Simulation summary

Ga2Ba3Ge3 in Cmcm / r²SCAN / average QTAIM charge of Ba 1.17 e / average QTAIM charge of Ga -0.15 e / average QTAIM charge of Ge -1.07 e
ordered InAs0.5P0.5 in I-42d, As antisite on the In site (As_{In}), under the most favorable growth conditions for the defect / r2SCAN+rVV10 with HSE06 band edges / E_f(q = +2, EF = E_VBM) 0.51 eV / E_f(q = +1, EF = E_VBM) 0.84 eV / E_f(q = 0, EF = E_VBM) 1.52 eV / E_f(q = -1, EF = E_VBM) 3.13 eV
Sc4YN5 in R-3m / r²SCAN / density ρ 4.68 g/cc / ΔE vs. competing phases 40 meV/atom / atomisation energy per atom 6.51 eV atom⁻¹
La2MgIr2 in C2/c / r²SCAN / E_form -0.69 eV atom⁻¹
amorphous (HfO2)0.485(Ta2O5)0.212(SiO2)0.303 / r2SCAN+rVV10 (remark: a learned potential made the glass) / density ρ 7.00 g/cc
VTiO4 in Cm / r2SCAN+U and HSE06 / maximum longitudinal piezoelectric stress coefficient 1.36 C m⁻² / largest longitudinal piezoelectric modulus d 7.8 pC/N / highest piezoelectric d constant for shear deformation 18.7 pC/N / hydrostatic d coefficient magnitude 4.6 pC/N / maximum longitudinal piezoelectric voltage coefficient g33* 33.3 mV m/N / maximum thickness-mode electromechanical coupling coefficient k_t² 1.8 %
BaYCuTe3 in Cmcm / r2SCAN+rVV10 / average electron effective mass 0.51 m_0
Ti3Mn5Ca7SrO22 in P1 / r2SCAN+U / formation energy relative to the convex hull 94 meV/atom / density ρ 4.22 g/cc
(11-20) Rh4Zr3Mg surface in R-3m, 11.4-Å-thick slab / PBEsol / surface formation energy 1.60 J m⁻²
GaCd2RbO4 in I-42m / r²SCAN / nearest-neighbour bond length d(Ga–O) 1.85 Å / nearest-neighbour bond length d(Cd–O) 2.23 Å / nearest-neighbour bond length d(Rb–O) 2.72 Å
RuMgLa2Ba in P4/mmm / r²SCAN / interband ε2 at 0.5 eV 54 / interband ε2 at 0.75 eV 38 / interband ε2 at 1 eV 31 / interband ε2 at 1.25 eV 25 / interband ε2 at 1.5 eV 21 / interband ε2 at 2 eV 15
Au6PdCa in P4/mmm / r²SCAN / worst-axis resistivity scaling figure of merit ρ0 × λ 13.7 ×10⁻¹⁶ Ω m²
Al2ZnPd8 in C2/m / r²SCAN / plasma frequency 5.02 eV / Fermi velocity vF (rms) 6.46 ×10⁵ m/s / bulk resistivity × electron mean free path 13.5 ×10⁻¹⁶ Ω m² / smallest intraband plasma frequency 4.46 eV / ħω_p (max) 5.63 eV / resistivity–mean free path product along the best axis 11.4 ×10⁻¹⁶ Ω m²
gamma-trititanium pentoxide, Se substituting for O (Se_{O}) (site 1 of 3), substituted fraction x = 1/20 / GFN1-xTB (tight binding) (remark: doubtful: the average over energy may be far from the value at the Fermi level itself, and can even change the other way) / density of states N(E) averaged over approximately EF ± 0.4 eV 1.393 states/eV per atom
CaAgGa2Al2 in P-3m1 / r²SCAN / average Bader volume of Ca 14.0 Å3 / average Bader volume of Ag 21.4 Å3 / average Bader volume of Ga 27.2 Å3 / average Bader volume of Al 13.0 Å3
ordered Rb2.5Na0.5As in P6_3/mmc / r2SCAN+rVV10 / average Bader volume of Rb 35.7 Å3 / average Bader volume of Na 14.4 Å3 / average Bader volume of As 67.9 Å3
GeBi2Te4 in R-3m, Ag substituting for Ge, 1 in 4 / BEEF-vdW (remark: doubtful: it includes the strain energy of another functional's geometry) / energy of substitution 0.44 eV
ordered Sb2Se2.625S0.375 in P-1, Se-site vacancy (V_{Se}), 2i site, fractional coordinates 0.39, 0.7, 0.71, growth regime where this defect forms most readily / r2SCAN+rVV10 with HSE06 band edges (remark: further charges may be stable) / formation energy for EF in the middle of the band gap 0.89 eV
YRuGa4 in Pmma / r²SCAN / stiffness coefficient c11 143 GPa / stiffness coefficient c12 83.6 GPa / stiffness coefficient c13 81.9 GPa / stiffness coefficient c22 164 GPa / stiffness coefficient c23 72.2 GPa / stiffness coefficient c33 175 GPa
rock-salt lutetium monotelluride in Fm-3m / r2SCAN+rVV10 / stiffness coefficient c11 193 GPa / stiffness coefficient c12 16.4 GPa / stiffness coefficient c44 6.1 GPa
Zr3Y5N8 in R-3m, Ta substituting for Zr (Ta_{Zr}), substituted fraction x = 1/6 / r²SCAN / energy of substitution 1.86 eV
Cd4HgSSe4 in Imm2, (100) surface, 4.3 Å film / r²SCAN / surface electron affinity 4.02 eV
Ni5V in Cmmm / PBEsol / atomic volume 10.6 Å^3/atom
3R-indium monoselenide / r2SCAN+D4 / E_form -0.67 eV atom⁻¹; vs observed: formation enthalpy -118 kJ/mol (rhombohedral, 298 K)